Simulation summary

[r2SCAN, from the Fermi surface] MgLaSb2 (space group Pbcm, no. 57): mean plasma frequency = 3.34 eV
[hybrid DFT (HSE06)] Pr3WO9B (space group P63, no. 173), (11-20) facet, Pr termination above Pr and 2 O, from the bulk band edges (remark: 4f levels left out): surface IP = 6.0 eV